Formula & Space group & Case & Functional & Remark & Result \\
\hline
monoclinic CaP$_{3}$ & C2/m & - & r²SCAN & - & elastic stiffness C46 18.1 GPa \\
orthorhombic HgMg$_{2}$STe$_{2}$ & Imm2 & - & PBEsol & - & formation energy -0.67 eV per atom \\
tetragonal AuScSr & P4/nmm & - & r²SCAN & - & 4d-projected local density of states at the Fermi level per eV per strontium atom 1.01; 3d-projected local density of states at the Fermi level per eV per scandium atom 1.52; 5d-projected local density of states at the Fermi level per eV per gold atom 0.072 \\
monoclinic Cu$_{2}$PdY$_{2}$ & C2/m & - & r²SCAN & - & reflectivity (450 nm) 47 %; reflectivity (550 nm) 52 %; reflectivity (633 nm) 60 %; reflectivity (650 nm) 61 % \\
Pd16S7 & I-43m & dilute Cu solute & r²SCAN & it replaces Pd; with a chemical potential of -0.08 eV for the replaced atom & enthalpy of solution from the pure element -0.11 eV \\
Cu2Au7Al2 & Immm & - & r²SCAN & - & free-carrier plasma energy without interband screening 6.58 eV; minimum Drude plasma frequency over polarization directions 6.11 eV; energy of the lowest plasmon mode 12.43 eV; plasmonic quality factor −ε$_{1}$/ε$_{2}$ at 633 nm 1.2; fraction of incident sunlight absorbed by an opaque specimen 27 %; luminous transmittance T$_{lum}$ for a 10 nm thin film 36 % \\
Sr4PtZr3O12 & P-1 & (010) surface, ending in O over O and Sr2PtZrO2, from the bulk band edges & r²SCAN & - & surface IP 5.51 eV \\
hexagonal SnAuNb$_{4}$C$_{2}$ & P-6m2 & - & r²SCAN & - & absorptive part of the interband relative permittivity at 3 eV 17; absorptive part of the interband relative permittivity at 5 eV 12 \\